Calculated properties

Q: What does r2SCAN meta-GGA give for U2N3H (C2/m, monoclinic)?
A: The D(EF) with spin-orbit interaction is 0.55 per eV per atom.

Q: What does r2SCAN meta-GGA give for V5Sb (Cmmm, orthorhombic)?
A: The D(EF) with spin-orbit interaction is 0.74 per eV per atom.

Q: What does r2SCAN meta-GGA give for NpPN (Cmcm, orthorhombic)?
A: The D(EF) with spin-orbit interaction is 0.61 per eV per atom.

Task: estimate the r2SCAN meta-GGA result for Pd6Zn2Bi (C2/m, monoclinic).
Answer: D(EF) with spin-orbit interaction 0.54 per eV per atom